DFT results

SbSeI (Pnma, no. 62)
functional: PBE+D3
cell volume (12 atoms): 369.5 Å³

SnZrMoSe6 (P3m1)
functional: r²SCAN+rVV10
cell volume: 216.1 Å³
number of formula units Z: 1
volume per atom: 24.01 Å³